| crystal | space group | theory | states at the Fermi level [per eV per atom] |
|---|---|---|---|
| AlB2-type Al2Th | - | r2SCAN meta-GGA | 0.15 |
| BRh3 | Cmcm, orthorhombic | r2SCAN meta-GGA | 0.96 |